Simulation summary

HfMoGaC [P-3m1] by r²SCAN => cell volume (8 atoms) 117.1 Å³
Sc6TeS12 [R-3, #148] by SevenNet-0 (machine-learned potential) => cell volume (hexagonal axes) 1202 Å³, number of formula units Z 3
Ba2BiNbO6 [P4/mmm, #123] by GGA-PBEsol => cell volume (10 atoms) 156.1 Å³
BaSb [Fm-3m] by vdW-DF-cx => cell volume 339.1 Å³, number of atoms in the cell 8